DFT results

| Crystal | Space group | Functional | Result |
|---|---|---|---|
| PbGe$_4$O$_{10}$ | Pnnm, No. 58 | r2SCAN+rVV10 | volume of the conventional unit cell (Z = 2) 300.3 Å³ |
| zirconium vanadium fluoride ZrVF$_6$ | Fm$\bar{3}$m, No. 225 | r2SCAN meta-GGA | volume of the conventional unit cell (Z = 4) 538.9 Å³; volume per atom 16.84 Å³ |
| intermetallic IrCu | R$\bar{3}$m, No. 166 | r2SCAN meta-GGA | volume of the conventional unit cell (hexagonal axes) 78.66 Å³; number of formula units Z 3 |
| hafnium gallium carbide Hf$_6$Ga$_2$C | P4/mmm, No. 123 | MACE-MPA-0 (machine-learned potential) | volume of the conventional unit cell (9 atoms) 167.0 Å³ |